compound, symmetry, case, functional, remark, binding energy of one added F atom [eV]
rhombohedral HgCd₂O₃, R-3m, point defect Fᵢ, DFT (r2SCAN), may include the filling of a band, 1.08